Calculated properties

formula & space group & system & functional & remark & result \\
\hline
TiCu on SiGe(001) & - & - & r2SCAN with HSE06 band edges & this method failed its lab check & ΦBn 0.53 eV; ΦBp 0.50 eV \\
MgNSY & R-3m, #166 & - & r2SCAN+D3(BJ) & - & electron effective mass m* 0.56 m_e \\
strontium thioaluminate (SrAl2S4) & Fddd, #70 & substitutional chlorine impurity at the sulfur site (Cl(S)), Wyckoff position 32h (0.0, 0.25, 0.67) & r2SCAN with HSE06 band edges & - & no-phonon line energy for hole trapping by the defect in charge state -1 3.60 eV; reorganisation energy λ for hole capture by a centre of charge -1 2.11 eV; emission peak energy for radiative hole capture in charge state -1 1.49 eV; full width at half maximum of the emission band at room temperature for hole capture at charge -1 0.81 eV \\
BaSb2Sr & P-62m, #189 & - & r2SCAN+rVV10 & - & elastic constant C11 54.9 GPa; elastic constant C12 26.1 GPa; elastic constant C13 21.8 GPa; elastic constant C33 54.4 GPa; elastic constant C44 22.5 GPa \\